Computed values

According to r2SCAN+D4, SrAu2O2 (space group I41/amd) has a unit cell volume of 345.4 Å³, a number of formula units Z of 4 and a volume per atom of 17.27 Å³.
According to vdW-DF-cx, MgSnSe2 (space group P-3m1) has a volume of the conventional unit cell (4 atoms) of 98.78 Å³.
At the r2SCAN meta-GGA level, La15In4Sn (space group P4/mmm) shows a unit-cell volume (20 atoms) of 653.0 Å³ and a volume per atom of 32.65 Å³.
According to r2SCAN meta-GGA, Fr2TlAlH6 (space group Fm-3m) has a unit cell volume of 717.6 Å³ and a number of formula units Z of 4.
At the DFT (PBEsol) level, L10 NiFe (space group P4/mmm) shows a unit cell volume (Z = 1) of 21.52 Å³.
At the DFT (PBEsol) level, zinc-blende SnC shows a cell volume (Z = 4) of 127.5 Å³.
According to r2SCAN meta-GGA, Sr2Au2ZnAs (space group Pmma) has a unit cell volume of 295.7 Å³ and a number of atoms in the cell of 12.
According to PBE+D3(BJ), ordered In0.5Ga0.5Se (space group P-3m1) has a cell volume (8 atoms) of 215.5 Å³.
At the r2SCAN+rVV10 level, BiPdNbO5 (space group Pm) shows a volume of the conventional unit cell (8 atoms) of 117.0 Å³.
According to r2SCAN meta-GGA, WC-type ZrTe has a unit cell volume of 48.53 Å³ and a number of formula units Z of 1.
According to r2SCAN+U, La2MgSnO6 (space group P21/c) has a cell volume of 259.6 Å³ and a number of atoms in the cell of 20.
At the r2SCAN+rVV10 level, RbK2AgAl4O8 (space group P212121) shows a cell volume of 886.4 Å³ and a number of atoms in the cell of 64.
According to r2SCAN+rVV10, Na2LaSb4O12Br (space group R-3) has a volume of the unit cell (hexagonal axes) of 957.0 Å³ and a number of atoms in the cell of 60.
According to MACE-MPA-0 (machine-learned potential), Y2Sc3SiTe5 (space group C2/m) has a cell volume V of 637.1 Å³, a number of formula units Z of 2 and a volume per atom of 28.96 Å³.
According to r2SCAN+U, AgMnPdO4 (space group Imma) has a unit cell volume of 339.6 Å³ and a number of atoms in the cell of 28.
According to DFT (PBEsol), Cu (space group Fm-3m) has a volume of the conventional unit cell (4 atoms) of 45.44 Å³.